- cubic titanium tetrabromide: B3LYP (remark: it relaxed far from the starting structure) formation energy per atom -1.48 eV per atom; vs measured: formation enthalpy = -616.7 kJ/mol (298 K)